| Crystal | Space group | System | Functional | Result |
|---|---|---|---|---|
| Cd2OSe | Pnma | at 300 K | r2SCAN | cubic force at classical thermal amplitudes (% of harmonic) 26; percent 4-phonon contribution to τ⁻¹ of heat-carrying phonons 21; 100 × κC/(κP + κC) 16 |
| GaIn2MnTi4 | Pmmm | - | r2SCAN | shear modulus G 39 GPa; modulus of elasticity 104 GPa |
| Cu3Pt4Ni2 | C2/m | - | r2SCAN | C11 307 GPa; C12 183 GPa; C13 137 GPa; C22 279 GPa; C23 183 GPa; C33 316 GPa |
| C9H15NO8 | P21 | - | r2SCAN+rVV10 shifted to the HSE06 gap | optical absorption edge at 1 μm⁻¹ (direct transitions only) 4.33 eV; theoretical offset of the absorption onset above the band gap 0.00 eV; optical absorption edge at 10 μm⁻¹ (direct transitions only) 4.35 eV; direct absorption coefficient at 589 nm 0.00 per μm; maximum theoretical PV efficiency for a 0.5-micrometer-thick absorber (direct absorption only) 0.0 % |
| V2Ru3Ga | P4/mmm | - | r2SCAN | unscreened Drude plasma energy 4.00 eV; lowest unscreened intraband plasma energy over electric-field directions 1.37 eV; lowest plasmon energy ħω_pl 15.21 eV; fraction of incident sunlight absorbed by an opaque specimen 40 %; visible light transmittance of a 10 nm film 8 %; hyperbolic bandwidth 0.27 eV |
| InScTe3 | Cmc21 | N-for-Te substitution (NTe), site 4a at 0 0.4 0.69, in the growth that favours it most | r2SCAN+rVV10 with HSE06 band edges | formation energy ΔEf with the Fermi level at the center of the bandgap 1.56 eV |
| BiAgMg2 | P4/mmm | - | r2SCAN | Ag-4d N(EF) per eV per Ag atom 0.028; Bi-6s N(EF) per eV per Bi atom 0.020; Bi-6p N(EF) per eV per Bi atom 0.49 |
| C12H10Br2CdN4S2 | C2/c | - | r2SCAN+rVV10 | Br-site Vzz -12.2 ×10²¹ V/m²; quadrupole asymmetry parameter for bromine 0.33; absolute value of eQV_zz/h at the bromine nucleus 91.1 MHz; highest zero-field quadrupole resonance frequency of the Br nuclei 46.4 MHz |